Computed values

r²SCAN+U gives Ba5Mn4O21Sm8 [I4/m] a specific heat capacity at constant volume c_V (T = 298 K) of 0.332 J/(g K). r²SCAN+U gives Ba2CoH6O6 [P2_1/c] a specific heat capacity at constant volume c_V (T = 298 K) of 0.556 J/(g K).